Simulation summary

According to DFT-LDA, orthorhombic Al2 Co1 (space group Cmmm, #65) has a cell volume (Z = 4) of 146.8 Å³.
At the r²SCAN+rVV10 level, KNaHgSn (space group P21/m) shows a cell volume of 257.1 Å³ and a number of atoms in the cell of 8.
At the HSE06 hybrid DFT level, MgRuPdIn (space group F-43m) shows a cell volume of 254.3 Å³ and a number of formula units Z of 4.
At the DFT-LDA level, Pb3SnTe4 (space group P4/mmm) shows a cell volume (Z = 1) of 253.7 Å³.
According to DFT (PBEsol), Zr4BN3 (space group Pm-3m) has a cell volume (Z = 1) of 98.56 Å³ and a volume per atom of 12.32 Å³.
According to SevenNet-l3i5 (machine-learned potential), monoclinic Ni3 Sn4 (space group C2/m, #12) has a cell volume of 255.2 Å³ and a number of formula units Z of 2.
At the r2SCAN meta-GGA level, CaBe2Ge2-type PrNi2As2 shows a cell volume of 167.2 Å³ and a number of formula units Z of 2.
According to vdW-DF2, tetragonal Ni1 Pd2 Ti1 (space group P4/mmm, #123) has a cell volume of 60.71 Å³ and a number of atoms in the cell of 4.
At the r2SCAN meta-GGA level, hexagonal Ba1 Si2 (space group P6/mmm, #191) shows a cell volume of 75.12 Å³ and a number of atoms in the cell of 3.
At the HISS level, monoclinic C1 Nb1 Ti1 (space group Cm, #8) shows a cell volume (18 atoms) of 239.1 Å³.
According to CHGNet 0.3.0 (machine-learned potential), In (space group I4/mmm) has a cell volume of 55.53 Å³ and a number of atoms in the cell of 2.
According to PET-MAD-S 1.6 (machine-learned potential), WRu3O8 (space group Pmmm) has a cell volume (Z = 1) of 128.0 Å³.
According to MACE-MPA-0 (machine-learned potential), Gd3InO (space group Pm-3m) has a cell volume (Z = 1) of 115.8 Å³ and a volume per atom of 23.17 Å³.
According to LAK, CuPt-ordered Ga2PAs has a cell volume (hexagonal axes) of 269.3 Å³ and a number of formula units Z of 3.
According to MACE-MPA-0 (machine-learned potential), cubic Hf1 La1 Na1 O6 Ti1 (space group F-43m, #216) has a cell volume of 512.1 Å³ and a number of atoms in the cell of 40.
According to MS1, Hf2Ta3VC6 (space group P-3m1) has a cell volume (12 atoms) of 133.1 Å³ and a volume per atom of 11.09 Å³.
At the r2SCAN meta-GGA level, Rh2Sb (space group Pnma) shows a cell volume of 192.8 Å³, a number of atoms in the cell of 12 and a volume per atom of 16.07 Å³.
At the DFT (PBEsol) level, tau-Ni23B6 shows a cell volume (Z = 4) of 1093 Å³.
According to r2SCAN meta-GGA, cubic Th1 Tl3 (space group Pm-3m, #221) has a cell volume of 111.0 Å³, a number of atoms in the cell of 4 and a volume per atom of 27.74 Å³.
According to r2SCAN meta-GGA, Ti2Nb2N3 (space group Pmma) has a cell volume of 157.4 Å³, a number of formula units Z of 2 and a volume per atom of 11.24 Å³.
At the PET-OMAD-S+D3(BJ) (machine-learned potential) level, monoclinic Bi1 Sb1 Te3 (space group Cm, #8) shows a cell volume (10 atoms) of 305.5 Å³.
At the r2SCAN meta-GGA level, orthorhombic Ge1 Ni2 (space group Pmmn, #59) shows a cell volume of 70.44 Å³ and a number of formula units Z of 2.
According to MACE-MPA-0 (machine-learned potential), In2PbFeCl6 (space group R-3) has a cell volume (hexagonal axes, 30 atoms) of 882.4 Å³.
At the DFT (PBEsol) level, BaSrMo2O8 (space group I-4) shows a cell volume of 369.1 Å³ and a number of formula units Z of 2.
According to r2SCAN meta-GGA, trigonal Au2 Ca1 In1 Zn2 (space group P-3m1, #164) has a cell volume of 120.1 Å³ and a number of atoms in the cell of 6.
According to SevenNet-0 (machine-learned potential), tetragonal Cr1 Mn1 Ti1 V1 (space group P4mm, #99) has a cell volume (Z = 1) of 50.80 Å³.
At the DFT (PBE) level, tetragonal Eu3 N7 W2 (space group I4/mmm, #139) shows a cell volume (Z = 2) of 321.4 Å³ and a volume per atom of 13.39 Å³.
According to HSE06 hybrid DFT, V2WSi5Ge (space group C2) has a cell volume (18 atoms) of 234.1 Å³.
According to r2SCAN meta-GGA, TaWMo2Ru2Pt2 (space group Cmmm) has a cell volume of 241.6 Å³, a number of atoms in the cell of 16 and a volume per atom of 15.10 Å³.
According to PBE+U, orthorhombic Mn1 O7 Sb1 Tb2 (space group Imma, #74) has a cell volume (Z = 4) of 555.3 Å³.
At the r2SCAN meta-GGA level, rhombohedral Ni4 O8 Zn1 (space group R-3m, #166) shows a cell volume (hexagonal axes, Z = 3) of 408.3 Å³.
At the r2SCAN meta-GGA level, VCl2 (space group Pnnm) shows a cell volume (6 atoms) of 125.2 Å³ and a volume per atom of 20.86 Å³.